* intermetallic MgPdCd (space group I4mm): r2SCAN meta-GGA unit cell volume 105.5 Å³, number of atoms in the cell 6
* BiO8SbSrZr (space group Cm): HSE06 hybrid DFT unit cell volume 329.6 Å³, number of formula units Z 2
* SnTe (space group R3m): DFT (PBEsol) unit cell volume (hexagonal axes, Z = 3) 185.4 Å³
* actinium copper oxide (Ac2CuO4) (space group I4/mmm): r2SCAN meta-GGA unit cell volume (Z = 2) 220.8 Å³
* C14H24Pb2 (space group C2/m): rVV10 unit cell volume 873.4 Å³, number of formula units Z 2, volume per atom 10.92 Å³
* intermetallic AuSn (space group Fddd): PET-MAD-S 1.6 (machine-learned potential) unit cell volume (32 atoms) 725.8 Å³
* ScTiNi (space group Pnma): r²SCAN+rVV10 unit cell volume (12 atoms) 198.9 Å³
* A15 PtV3: r2SCAN meta-GGA unit cell volume (8 atoms) 109.5 Å³
* cobalt nickel silicide (CoNiSi4) (space group P4/mmm): DFT (PBE) unit cell volume 78.06 Å³, number of atoms in the cell 6, volume per atom 13.01 Å³
* Re6BeB2 (space group I4/mcm): r2SCAN meta-GGA unit cell volume 420.1 Å³, number of formula units Z 4
* calcium cadmium telluride (Ca4CdTe5) (space group I4/mmm): DFT (PBEsol) unit cell volume 608.0 Å³, number of formula units Z 2, volume per atom 30.40 Å³
* intermetallic VSn (space group P6/mmm): r2SCAN meta-GGA unit cell volume 118.3 Å³, number of atoms in the cell 6, volume per atom 19.71 Å³
* CCl2N2Sr2 (space group P-3m1): rSCAN unit cell volume (Z = 1) 165.1 Å³
* PSe4Y (space group P-1): rVV10 unit cell volume 327.6 Å³, number of atoms in the cell 12
* intermetallic Ba2Ag4InSn3 (space group P-4m2): DFT (PBEsol) unit cell volume (Z = 1) 257.6 Å³
* rhodium zinc antimonide (Rh3Zn2Sb) (space group P-3m1): HSE06 hybrid DFT unit cell volume 86.67 Å³, number of atoms in the cell 6
* FeO4V-IV: r²SCAN+U unit cell volume 119.0 Å³, number of formula units Z 2
* AsGa2In2Sb3 (space group P-4m2): HSE06 hybrid DFT unit cell volume 242.5 Å³, number of formula units Z 1
* intermetallic IrAgRuAl9 (space group P4mm): DFT (PBE) unit cell volume (Z = 1) 182.8 Å³
* BaSe2 (space group I4/mcm): PET-OMat-S (machine-learned potential) unit cell volume 389.3 Å³, number of formula units Z 4
* intermetallic Y5Ir4Au (space group P4/mmm): r2SCAN meta-GGA unit cell volume (Z = 1) 205.7 Å³
* Ge6PbSi (space group I-4): DFT (PBEsol) unit cell volume (Z = 2) 388.5 Å³
* WC-type NNb (space group P-6m2): CHGNet 0.3.0 (machine-learned potential) unit cell volume 22.23 Å³, number of formula units Z 1
* HfTa2Nb3N6 (space group Cm): SevenNet-0 (machine-learned potential) unit cell volume (Z = 2) 265.6 Å³